Q: What does MACE-MPA-0+D3(BJ) (machine-learned potential) give for RbGaAsH in P63mc?
A: The unit cell volume (8 atoms) is 182.1 Å³.

Q: What does PET-MAD-S 1.6 (machine-learned potential) give for AlAgCu in Imma?
A: The unit cell volume is 186.2 Å³ and the number of atoms in the cell is 12.

Q: What does GGA-PBEsol give for Li in Im-3m?
A: The volume of the conventional unit cell is 40.50 Å³ and the number of atoms in the cell is 2.

Q: What does PET-MAD-S 1.6 (machine-learned potential) give for monoclinic HfO2?
A: The volume of the unit cell (Z = 4) is 138.8 Å³.